We ran GW (G0W0 from r2SCAN) on Au2 O7 Se2 (Pba2) and found that its theoretical E_g is 3.1 eV. We ran HSE06 on F12 Li1 Rh3 Tl2 (R-3m) and found that its theoretical E_g is 3.5 eV.